Computed values

crystal & symmetry & method & result \\
\hline
C$_{6}$H$_{4}$N$_{2}$S$_{4}$ & P2$_{1}$/c & r2SCAN+rVV10 & electrons per atom (filled shells, S 3p) 3.8; band centre from the valence band top (filled shells, S 3p) -4.59 eV \\
ordered Ra$_{2}$CuO$_{2}$I$_{0.5}$Br$_{0.5}$ & P2/m & r2SCAN+rVV10 & electrons per atom (filled shells, Cu 3d) 9.5; band centre from the valence band top (filled shells, Cu 3d) -1.50 eV; electrons per atom (filled shells, O 2p) 5.4; band centre from the valence band top (filled shells, O 2p) -2.53 eV; electrons per atom (filled shells, I 5p) 5.7; band centre from the valence band top (filled shells, I 5p) -2.86 eV \\
ScInTeO$_{6}$ & P$\bar{3}$1c & r²SCAN & electrons per atom (filled shells, Sc 3d) 1.1; band centre from the valence band top (filled shells, Sc 3d) -2.54 eV; electrons per atom (filled shells, In 5s) 0.5; band centre from the valence band top (filled shells, In 5s) -5.06 eV; electrons per atom (filled shells, In 5p) 0.7; band centre from the valence band top (filled shells, In 5p) -3.53 eV \\
Y$_{2}$Sc$_{3}$Ga$_{4}$ & P2$_{1}$/c & r²SCAN & electrons per atom (filled shells, Ga 4p) 2.6; band centre from the Fermi level (filled shells, Ga 4p) -1.60 eV \\
Y$_{10}$Al$_{3}$Sb$_{3}$ & P$\bar{6}$2m & r²SCAN & electrons per atom (filled shells, Sb 5p) 3.8; band centre from the Fermi level (filled shells, Sb 5p) -3.13 eV \\
K$_{2}$VCl$_{6}$ & Immm & r2SCAN+U+rVV10 & electrons per atom (filled shells, K 3p) 6.0; band centre from the valence band top (filled shells, K 3p) -11.95 eV; electrons per atom (filled shells, V 3d) 3.4; band centre from the valence band top (filled shells, V 3d) -2.80 eV; electrons per atom (filled shells, Cl 3p) 5.5; band centre from the valence band top (filled shells, Cl 3p) -2.05 eV \\
Y2Ga5 & C2/m & r²SCAN & electrons per atom (filled shells, Y 4d) 2.1; band centre from the Fermi level (filled shells, Y 4d) -2.26 eV; electrons per atom (filled shells, Ga 4s) 1.0; band centre from the Fermi level (filled shells, Ga 4s) -7.25 eV; electrons per atom (filled shells, Ga 4p) 2.3; band centre from the Fermi level (filled shells, Ga 4p) -3.35 eV \\
K$_{2}$Cu$_{2}$PuSe$_{4}$ & C2/m & r2SCAN+rVV10 & electrons per atom (filled shells, K 3p) 6.0; band centre from the valence band top (filled shells, K 3p) -14.23 eV; electrons per atom (filled shells, Cu 3d) 9.7; band centre from the valence band top (filled shells, Cu 3d) -2.07 eV; electrons per atom (filled shells, Pu 6d) 2.4; electrons per atom (filled shells, Pu 5f) 5.2 \\
Mg$_{2}$Pt$_{2}$Zn & Immm & r²SCAN & electrons per atom (filled shells, Pt 5d) 9.4; band centre from the Fermi level (filled shells, Pt 5d) -3.42 eV; electrons per atom (filled shells, Zn 3d) 10; band centre from the Fermi level (filled shells, Zn 3d) -7.39 eV \\
Ti$_{5}$Fe$_{4}$Ir & P4/mmm & r²SCAN & electrons per atom (filled shells, Ti 3d) 2.9; band centre from the Fermi level (filled shells, Ti 3d) -2.18 eV; electrons per atom (filled shells, Fe 3d) 6.9; band centre from the Fermi level (filled shells, Fe 3d) -2.07 eV; electrons per atom (filled shells, Ir 5d) 8.0; band centre from the Fermi level (filled shells, Ir 5d) -3.86 eV \\
CaYAgSe$_{3}$ & P2$_{1}$/m & r²SCAN & electrons per atom (filled shells, Ag 4d) 9.8; band centre from the valence band top (filled shells, Ag 4d) -4.17 eV; electrons per atom (filled shells, Y 4d) 1.8; electrons per atom (filled shells, Se 4p) 4.9; band centre from the valence band top (filled shells, Se 4p) -2.46 eV \\
Hg(PF$_{6}$)Br & P1 & r2SCAN+rVV10 & electrons per atom (filled shells, Hg 5d) 9.9; band centre from the valence band top (filled shells, Hg 5d) -4.92 eV; electrons per atom (filled shells, P 3p) 0.8; band centre from the valence band top (filled shells, P 3p) -6.84 eV; electrons per atom (filled shells, Br 4p) 5.3; band centre from the valence band top (filled shells, Br 4p) -0.99 eV \\
LiPaNS & R$\bar{3}$m & r²SCAN & electrons per atom (filled shells, S 3p) 4.9; band centre from the valence band top (filled shells, S 3p) -4.18 eV \\
Ra(BF$_{4}$)Cl & Pmn2$_{1}$ & r²SCAN & electrons per atom (filled shells, B 2p) 0.8; band centre from the valence band top (filled shells, B 2p) -6.66 eV; electrons per atom (filled shells, Cl 3p) 5.8; band centre from the valence band top (filled shells, Cl 3p) -0.81 eV; electrons per atom (filled shells, F 2p) 5.6; band centre from the valence band top (filled shells, F 2p) -4.48 eV \\
BaCd$_{2}$(AsO$_{4}$)$_{2}$ & R$\bar{3}$ & r²SCAN & electrons per atom (filled shells, Ba 5p) 6.0; band centre from the valence band top (filled shells, Ba 5p) -10.24 eV; electrons per atom (filled shells, Cd 4d) 9.9; band centre from the valence band top (filled shells, Cd 4d) -6.37 eV; electrons per atom (filled shells, As 4s) 0.5; band centre from the valence band top (filled shells, As 4s) -8.19 eV \\
BaPd$_{3}$Zn$_{2}$ & P6/mmm & r²SCAN & electrons per atom (filled shells, Ba 5p) 6.0; band centre from the Fermi level (filled shells, Ba 5p) -13.70 eV; electrons per atom (filled shells, Pd 4d) 9.6; band centre from the Fermi level (filled shells, Pd 4d) -2.94 eV; electrons per atom (filled shells, Zn 3d) 10; band centre from the Fermi level (filled shells, Zn 3d) -7.37 eV \\
BiRh$_{3}$Te$_{5}$ & P2/m & r²SCAN & electrons per atom (filled shells, Te 5s) 1.8; band centre from the Fermi level (filled shells, Te 5s) -12.32 eV; electrons per atom (filled shells, Te 5p) 4.0; band centre from the Fermi level (filled shells, Te 5p) -4.19 eV \\
Ca$_{4}$GeBr$_{5}$ & C2/m & r2SCAN+rVV10 & electrons per atom (filled shells, Ge 4s) 1.7; band centre from the Fermi level (filled shells, Ge 4s) -7.23 eV; electrons per atom (filled shells, Ge 4p) 4.1; band centre from the Fermi level (filled shells, Ge 4p) -0.53 eV; electrons per atom (filled shells, Br 4p) 5.7; band centre from the Fermi level (filled shells, Br 4p) -4.03 eV \\
Cs$_{4}$U$_{2}$V$_{2}$O$_{13}$ & Pmmn & r²SCAN & electrons per atom (filled shells, Cs 5p) 5.9; band centre from the valence band top (filled shells, Cs 5p) -6.68 eV; electrons per atom (filled shells, U 6d) 1.7; band centre from the valence band top (filled shells, U 6d) -3.19 eV; electrons per atom (filled shells, U 5f) 2.5; band centre from the valence band top (filled shells, U 5f) -1.74 eV \\
KAgBr$_{6}$ & P$\bar{1}$ & r2SCAN+rVV10 & electrons per atom (filled shells, K 3p) 6.0; band centre from the valence band top (filled shells, K 3p) -12.83 eV; electrons per atom (filled shells, Ag 4d) 9.8; band centre from the valence band top (filled shells, Ag 4d) -2.64 eV; electrons per atom (filled shells, Br 4p) 5.2; band centre from the valence band top (filled shells, Br 4p) -2.30 eV \\
Mg$_{2}$HfRh$_{4}$Ga & P4/mmm & r²SCAN & electrons per atom (filled shells, Ga 4p) 2.5; band centre from the Fermi level (filled shells, Ga 4p) -3.50 eV \\
ferroelectric RDP & - & r²SCAN & electrons per atom (filled shells, Rb 4p) 6.0; band centre from the valence band top (filled shells, Rb 4p) -8.01 eV; electrons per atom (filled shells, H 1s) 0.4; band centre from the valence band top (filled shells, H 1s) -7.14 eV; electrons per atom (filled shells, P 3p) 1.1; band centre from the valence band top (filled shells, P 3p) -4.77 eV \\
YZr$_{5}$In$_{6}$ & Immm & r²SCAN & electrons per atom (filled shells, In 5p) 2.3; band centre from the Fermi level (filled shells, In 5p) -2.68 eV \\
copper iron tin sulfide & I$\bar{4}$2m & r²SCAN & electrons per atom (filled shells, Cu 3d) 9.7; band centre from the valence band top (filled shells, Cu 3d) -2.09 eV; electrons per atom (filled shells, Fe 3d) 6.4; band centre from the valence band top (filled shells, Fe 3d) -3.16 eV; electrons per atom (filled shells, Sn 5s) 1.3; band centre from the valence band top (filled shells, Sn 5s) -8.84 eV \\
Y$_{2}$PtGa$_{3}$ & Cm & r²SCAN & electrons per atom (filled shells, Ga 4p) 2.3; band centre from the Fermi level (filled shells, Ga 4p) -2.93 eV \\
C$_{11}$H$_{17}$Cl$_{3}$O$_{4}$ & P2$_{1}$ & r2SCAN+rVV10 & electrons per atom (filled shells, C 2p) 2.7; band centre from the valence band top (filled shells, C 2p) -4.39 eV; electrons per atom (filled shells, H 1s) 0.7; band centre from the valence band top (filled shells, H 1s) -4.73 eV; electrons per atom (filled shells, O 2p) 4.7; band centre from the valence band top (filled shells, O 2p) -3.26 eV \\
BaLaMgNbO6 & F-43m & r²SCAN & electrons per atom (filled shells, Nb 4d) 2.5; band centre from the valence band top (filled shells, Nb 4d) -3.45 eV; electrons per atom (filled shells, O 2p) 5.1; band centre from the valence band top (filled shells, O 2p) -1.85 eV \\
Mn$_{4}$Co$_{11}$Ga$_{5}$ & R$\bar{3}$m & r²SCAN & electrons per atom (filled shells, Mn 3d) 5.7; band centre from the Fermi level (filled shells, Mn 3d) -2.29 eV; electrons per atom (filled shells, Co 3d) 7.9; band centre from the Fermi level (filled shells, Co 3d) -2.03 eV; electrons per atom (filled shells, Ga 4s) 1.3; band centre from the Fermi level (filled shells, Ga 4s) -7.61 eV \\
Dy$_{2}$Pd$_{2}$In & P4/mbm & r²SCAN & electrons per atom (filled shells, Dy 5d) 2.0; band centre from the Fermi level (filled shells, Dy 5d) -2.48 eV; electrons per atom (filled shells, Pd 4d) 9.3; band centre from the Fermi level (filled shells, Pd 4d) -3.45 eV; electrons per atom (filled shells, In 5s) 1.2; band centre from the Fermi level (filled shells, In 5s) -5.68 eV \\
Rb2KNp2O7 & P-1 & r2SCAN+U & electrons per atom (filled shells, Rb 4p) 5.9; band centre from the valence band top (filled shells, Rb 4p) -10.31 eV; electrons per atom (filled shells, K 3p) 6.0; band centre from the valence band top (filled shells, K 3p) -12.80 eV; electrons per atom (filled shells, Np 6d) 1.6; band centre from the valence band top (filled shells, Np 6d) -3.85 eV \\
Au$_{8}$ZnGa$_{2}$ & P$\bar{1}$ & r²SCAN & electrons per atom (filled shells, Au 5d) 9.7; band centre from the Fermi level (filled shells, Au 5d) -4.75 eV; electrons per atom (filled shells, Zn 3d) 10; band centre from the Fermi level (filled shells, Zn 3d) -7.72 eV; electrons per atom (filled shells, Ga 4s) 1.4; band centre from the Fermi level (filled shells, Ga 4s) -7.04 eV \\
K$_{9}$Sm$_{3}$Si$_{12}$O$_{32}$F$_{2}$ & P$\bar{1}$ & r²SCAN & electrons per atom (filled shells, K 3p) 6.0; band centre from the valence band top (filled shells, K 3p) -11.22 eV; electrons per atom (filled shells, Sm 5d) 1.2; band centre from the valence band top (filled shells, Sm 5d) -2.33 eV; electrons per atom (filled shells, Si 3p) 0.9; band centre from the valence band top (filled shells, Si 3p) -4.34 eV \\